DFT results

Within HSE06 + spin-orbit coupling, the Al₀.₂₅In₀.₇₅Sb/Al₀.₃₇₅In₀.₆₂₅Sb heterojunction, pseudomorphic on InSb(110) is found to have a CBO (Al0.375In0.625Sb relative to Al0.25In0.75Sb) of 0.075 eV, a VBO (Al0.25In0.75Sb relative to Al0.375In0.625Sb) of 0.027 eV, a calculated energy gap of Al0.25In0.75Sb of 0.326 eV and a calculated energy gap of Al0.375In0.625Sb of 0.428 eV. the In₀.₁₈₇₅Al₀.₆₂₅Ga₀.₁₈₇₅N/Ga₀.₄₃₇₅Al₀.₅₆₂₅N heterojunction, pseudomorphic on GaN(0001) was studied in HSE06 + spin-orbit coupling, where its CBO (Ga0.4375Al0.5625N relative to In0.1875Al0.625Ga0.1875N) equals 0.496 eV, its calculated energy gap of In₀.₁₈₇₅Al₀.₆₂₅Ga₀.₁₈₇₅N equals 3.664 eV and its calculated energy gap of Ga0.4375Al0.5625N equals 4.217 eV. Within HSE06 + spin-orbit coupling, the Ga₀.₅₆₂₅Al₀.₄₃₇₅N/Ga₀.₈₇₅In₀.₁₂₅N heterojunction, pseudomorphic on ZnO(0001) is found to have a CBO (Ga0.875In0.125N relative to Ga0.5625Al0.4375N) of -0.787 eV, a calculated energy gap of Ga0.5625Al0.4375N of 3.750 eV and a calculated energy gap of Ga0.875In0.125N of 2.685 eV. Within HSE06 + spin-orbit coupling, Si0.6875Ge0.3125/Si0.96875Ge0.03125 on Si(001) is found to have a CBO (Si₀.₉₆₈₇₅Ge₀.₀₃₁₂₅ relative to Si₀.₆₈₇₅Ge₀.₃₁₂₅) of -0.092 eV, a VBO (Si₀.₆₈₇₅Ge₀.₃₁₂₅ relative to Si₀.₉₆₈₇₅Ge₀.₀₃₁₂₅) of 0.294 eV, a calculated energy gap of Si₀.₆₈₇₅Ge₀.₃₁₂₅ of 0.896 eV and a calculated energy gap of Si₀.₉₆₈₇₅Ge₀.₀₃₁₂₅ of 1.097 eV. Al0.1875Ga0.8125As0.0625Sb0.9375/GaSb on GaSb(110) was studied in HSE06 + spin-orbit coupling, where its CBO (GaSb relative to Al₀.₁₈₇₅Ga₀.₈₁₂₅As₀.₀₆₂₅Sb₀.₉₃₇₅) equals -0.025 eV, its VBO (Al₀.₁₈₇₅Ga₀.₈₁₂₅As₀.₀₆₂₅Sb₀.₉₃₇₅ relative to GaSb) equals -0.105 eV, its calculated energy gap of Al₀.₁₈₇₅Ga₀.₈₁₂₅As₀.₀₆₂₅Sb₀.₉₃₇₅ equals 0.724 eV and its calculated energy gap of GaSb equals 0.593 eV. the Al₀.₈₁₂₅In₀.₁₈₇₅P/Al₀.₆₂₅In₀.₃₇₅P heterojunction, pseudomorphic on GaAs₀.₈₇₅P₀.₁₂₅(001) was studied in HSE06 + spin-orbit coupling, where its CBO (Al0.625In0.375P relative to Al0.8125In0.1875P) equals 0.158 eV, its VBO (Al0.8125In0.1875P relative to Al0.625In0.375P) equals -0.060 eV, its calculated energy gap of Al0.8125In0.1875P equals 2.089 eV and its calculated energy gap of Al0.625In0.375P equals 2.187 eV. Within a dielectric-dependent hybrid + spin-orbit coupling, the β-Ga₀.₅Al₁.₅O₃/β-Ga₂O₃ heterojunction, pseudomorphic on β-Al₀.₅Ga₁.₅O₃(010) is found to have a CBO (β-Ga2O3 relative to β-Ga0.5Al1.5O3) of -1.490 eV, a calculated energy gap of β-Ga0.5Al1.5O3 of 6.785 eV and a calculated energy gap of β-Ga₂O₃ of 5.159 eV. Within HSE06 + spin-orbit coupling, Al0.75Ga0.25As0.375Sb0.625/GaAs0.3125Sb0.6875 on InP(001) is found to have a CBO (GaAs₀.₃₁₂₅Sb₀.₆₈₇₅ relative to Al₀.₇₅Ga₀.₂₅As₀.₃₇₅Sb₀.₆₂₅) of -0.354 eV, a VBO (Al₀.₇₅Ga₀.₂₅As₀.₃₇₅Sb₀.₆₂₅ relative to GaAs₀.₃₁₂₅Sb₀.₆₈₇₅) of -0.403 eV, a calculated energy gap of Al₀.₇₅Ga₀.₂₅As₀.₃₇₅Sb₀.₆₂₅ of 1.409 eV and a calculated energy gap of GaAs₀.₃₁₂₅Sb₀.₆₈₇₅ of 0.652 eV.